DFT results

We ran DFT-PBE on YInGa4Al2N8 (space group Cm) and found that its volume of the conventional unit cell is 405.7 Å³, its number of formula units Z is 2 and its volume per atom is 12.68 Å³. When intermetallic Ti2Ta2Ru3Cu (space group #160) is calculated with DFT-PBEsol, the volume of the conventional unit cell (hexagonal axes) is 354.3 Å³ and the number of atoms in the cell is 24. We ran DFT-r2SCAN on ordered In0.6Al0.4As (space group #160) and found that its volume of the conventional unit cell (hexagonal axes) is 784.9 Å³ and its number of atoms in the cell is 30. We ran DFT-PBEsol on intermetallic Hf3TaMn4 (space group #123) and found that its volume of the conventional unit cell is 118.6 Å³ and its number of formula units Z is 1. When intermetallic RuCo4Ni (space group #156) is calculated with DFT-PBEsol, the volume of the conventional unit cell is 65.78 Å³ and the number of atoms in the cell is 6. When anticotunnite dilithium oxide is calculated with vdW-DF2, the volume of the conventional unit cell (Z = 4) is 100.0 Å³. When Na4Ba8IBr3O24 (space group #221) is calculated with DFT-r2SCAN, the volume of the conventional unit cell is 557.6 Å³ and the number of formula units Z is 1. We ran revTPSS on CaNi2As2 (calcium nickel arsenide) (space group #139) and found that its volume of the conventional unit cell (10 atoms) is 160.4 Å³ and its volume per atom is 16.04 Å³. When AuOBr (space group P21/c) is calculated with r2SCAN+rVV10, the volume of the conventional unit cell (12 atoms) is 242.0 Å³ and the volume per atom is 20.17 Å³. When intermetallic Cu3Zn (space group #47) is calculated with DFT-PBEsol, the volume of the conventional unit cell is 47.57 Å³ and the number of atoms in the cell is 4. When CaIn(OH)S2 (space group #164) is calculated with HSE06+D3, the volume of the conventional unit cell is 204.5 Å³, the number of atoms in the cell is 12 and the volume per atom is 17.04 Å³. We ran DFT-PBE on zinc monoselenide and found that its volume of the conventional unit cell is 188.8 Å³ and its number of atoms in the cell is 8.